Crystal; Symmetry; System; Functional; Seebeck coefficient α for a doping density of 1e+18/cm³ at 900 K [uV/K]; Seebeck coefficient α for a doping density of 1e+19/cm³ at 900 K [uV/K]; Seebeck coefficient α for a doping density of 1e+20/cm³ at 900 K [uV/K]; Seebeck coefficient α for a doping density of 1e+21/cm³ at 900 K [uV/K]
Bi7O5F11; C2; electrons; HSE06 + SOC; -738; -540; -342; -152